According to r2SCAN+rVV10 with HSE06 band edges, MgTi2O5(110)/monoclinic BiVO4(010) has a VBM of the film relative to the substrate of -0.672 eV and a CBM of the film relative to the substrate of 0.639 eV.
According to r2SCAN+rVV10 with HSE06 band edges, P63/mmc MoS2(0001) on P63mc ZnO(0001)A has a VBM of the film relative to the substrate of 0.0283 eV and a CBM of the film relative to the substrate of -1.05 eV.
According to r2SCAN+rVV10 with HSE06 band edges, cubic CdS(100)/AlInP2(001) [zincblende (100)], lattice match 4 (remark: not checked against measurements) has a VBM of the film relative to the substrate of -0.60 eV and a CBM of the film relative to the substrate of -0.68 eV.
At the r2SCAN+rVV10 with HSE06 band edges level, CsS(011)/CdTe(110) shows a VBM of the film relative to the substrate of 1.25 eV and a CBM of the film relative to the substrate of 2.67 eV.
According to r2SCAN+rVV10 with HSE06 band edges, MgF2(100)/trigonal SiO2(01-11) has a VBM of the film relative to the substrate of -1.93 eV and a CBM of the film relative to the substrate of -0.16 eV.
According to r2SCAN+rVV10 with HSE06 band edges, Al5C3N(0001)/CaF2(111) has a VBM of the film relative to the substrate of 5.48 eV and a CBM of the film relative to the substrate of -1.71 eV.
At the r2SCAN+rVV10 with HSE06 band edges level, KF(100)/Bi2SiO5(110), lattice match 2 shows a VBM of the film relative to the substrate of -2.47 eV and a CBM of the film relative to the substrate of 2.20 eV.
According to r2SCAN+rVV10 with HSE06 band edges, cubic CdSe(110)/AuBr(001) has a VBM of the film relative to the substrate of -0.0723 eV and a CBM of the film relative to the substrate of -1.19 eV.
According to r2SCAN+rVV10 with HSE06 band edges, cubic CdSe(110)/Ca2Ta2O7(110) has a VBM of the film relative to the substrate of 0.26 eV and a CBM of the film relative to the substrate of -2.07 eV.
At the r2SCAN+rVV10 with HSE06 band edges level, P63mc BeO(10-10) on Pmna PdP2O6(210) shows a VBM of the film relative to the substrate of -0.165 eV and a CBM of the film relative to the substrate of 5.48 eV.
At the r2SCAN+rVV10 with HSE06 band edges level, MgGeP2(101)/BeO(10-10) shows a VBM of the film relative to the substrate of 4.10 eV and a CBM of the film relative to the substrate of -3.41 eV.
At the r2SCAN+rVV10 with HSE06 band edges level, Gd3BiO3(100)/ThNiSn(110) (remark: 4f levels left out) shows a VBM of the film relative to the substrate of 0.70 eV and a CBM of the film relative to the substrate of 1.09 eV.
At the r2SCAN+rVV10 level, CuBr(100)/InGaAs2(001) [zincblende (100)], lattice match 3 (remark: not checked against measurements) shows a VBM of the film relative to the substrate of 0.66 eV and a CBM of the film relative to the substrate of 1.29 eV.
At the r2SCAN+rVV10 with HSE06 band edges level, ferroelectric orthorhombic ZrO2(110)/GaSb(110) shows a VBM of the film relative to the substrate of -4.23 eV and a CBM of the film relative to the substrate of 0.65 eV.
According to r2SCAN+rVV10 with HSE06 band edges, PrOBr(001)/HgCdTe2(001) [zincblende (100)] (remark: 4f levels left out) has a VBM of the film relative to the substrate of -2.78 eV and a CBM of the film relative to the substrate of 2.17 eV.
At the r2SCAN+rVV10 with HSE06 band edges level, SrCaGe(100)/rhombohedral Ga2O3(10-11) shows a VBM of the film relative to the substrate of 3.92 eV and a CBM of the film relative to the substrate of 0.14 eV.
At the r2SCAN+rVV10 with HSE06 band edges level, cubic GeTe(110)/BaMgF4(010) shows a VBM of the film relative to the substrate of 5.63 eV and a CBM of the film relative to the substrate of -3.55 eV.
At the r2SCAN+rVV10 with HSE06 band edges level, LiF(100)/MgH2(110) shows a VBM of the film relative to the substrate of -4.03 eV and a CBM of the film relative to the substrate of 2.94 eV.
At the HSE level, cubic CdS(100)/MgGeAs2(001) (remark: not checked against measurements) shows a VBM of the film relative to the substrate of -0.96 eV and a CBM of the film relative to the substrate of -0.38 eV.
At the r2SCAN+rVV10 with HSE06 band edges level, CaPtO3(011)/PtO2(110) shows a VBM of the film relative to the substrate of 0.02 eV and a CBM of the film relative to the substrate of 1.02 eV.
At the r2SCAN+rVV10 with HSE06 band edges level, CuAlTe2(001)/AlInAs2(001) [zincblende (100)], lattice match 4 (remark: not checked against measurements) shows a VBM of the film relative to the substrate of 0.46 eV and a CBM of the film relative to the substrate of 1.17 eV.
According to r2SCAN+rVV10 with HSE06 band edges, P-3m1 SnS2(0001) on C2/m ZnV2O6(201) has a VBM of the film relative to the substrate of 2.00 eV and a CBM of the film relative to the substrate of 0.695 eV.
According to r2SCAN+rVV10 with HSE06 band edges, MoSe2(0001)/WSe2(0001) has a VBM of the film relative to the substrate of -0.17 eV and a CBM of the film relative to the substrate of -0.18 eV. When the interface of WSe2 with MoSe2 is measured, the valence band offset is 300 meV (WSe2's edge is the higher, monolayer heterobilayer, valence band edge at K, sub-micrometer ARPES).
According to r2SCAN+rVV10 with HSE06 band edges, GaAs(110)/GdTaO4(001) (remark: 4f levels left out) has a VBM of the film relative to the substrate of 3.87 eV and a CBM of the film relative to the substrate of -0.427 eV.